Simulation summary

Sr5AsP7 [Cm]
functional: r²SCAN
cell volume V (26 atoms): 682.7 Å³
volume per atom: 26.26 Å³

YB3O6 [P-6m2]
functional: r²SCAN
cell volume V (Z = 1): 158.4 Å³
volume per atom: 15.84 Å³

SrMg2N2 [P-3m1]
functional: GGA-PBEsol
cell volume V: 71.04 Å³
number of formula units Z: 1
volume per atom: 14.21 Å³

irarsite (IrAsS) [P213]
functional: r²SCAN
cell volume V (12 atoms): 196.2 Å³

Nb4TaN5 [R-3m]
functional: PET-OMat-S (machine-learned potential)
cell volume V (hexagonal axes): 331.0 Å³
number of formula units Z: 3
volume per atom: 11.03 Å³

Ti3Be4Si4 [Immm]
functional: r²SCAN
cell volume V: 268.6 Å³
number of atoms in the cell: 22
volume per atom: 12.21 Å³

PbNiIn2O6 [R3]
functional: r2SCAN+U
cell volume V (hexagonal axes, 30 atoms): 372.3 Å³

SrMg3SiN4 [I41/a]
functional: B3LYP
cell volume V: 1822 Å³
number of atoms in the cell: 144
volume per atom: 12.65 Å³

Pr3SiN3Se2 [R-3]
functional: r²SCAN
cell volume V (hexagonal axes): 3334 Å³
number of atoms in the cell: 162

In3GaP2Sb2 [Cm]
functional: HSE
cell volume V (16 atoms): 457.0 Å³

CrAsTe [P213]
functional: PET-OMat-S (machine-learned potential)
cell volume V (12 atoms): 261.7 Å³

In2AlAs3 [P3m1]
functional: PBE+D3
cell volume V: 160.6 Å³
number of formula units Z: 1
volume per atom: 26.77 Å³

Mn2GeSiTe6 [R3]
functional: r²SCAN
cell volume V (hexagonal axes): 889.8 Å³
number of formula units Z: 3
volume per atom: 29.66 Å³

Au2BiScO4 [P-3m1]
functional: MACE-MPA-0 (machine-learned potential)
cell volume V (8 atoms): 129.4 Å³

Pb(CN)I [P3m1]
functional: optB86b-vdW
cell volume V: 115.5 Å³
number of atoms in the cell: 4

Nb8Au [I4/mmm]
functional: GFN1-xTB (tight binding)
cell volume V: 325.8 Å³
number of formula units Z: 2